monoclinic Mo3CuCsO10 [P21/m] | r2SCAN+U | incompressibility 59 GPa
rhombohedral ordered Hf0.75Ti0.25S2 [R-3m] | rev-vdW-DF2 | incompressibility 38 GPa
monoclinic IrCo2Mn3Si6 [C2/m] | HSE06 | incompressibility 261 GPa
YThH4 [I41/amd] | PBEsol | incompressibility 92 GPa
AlSiCN [P3m1] | r²SCAN | incompressibility 217 GPa
trigonal Cu2IrSc3 [P-3m1] | r²SCAN | incompressibility 119 GPa
CsAgCdTe2 [I-4m2] | r2SCAN+rVV10 | incompressibility 25 GPa
monoclinic ZnCu3Ca3 [C2/m] | r²SCAN | incompressibility 46 GPa